Hf₃TaC [Pm3̄m, #221] / HISS / unit cell volume: 91.13 Å³ / number of formula units Z: 1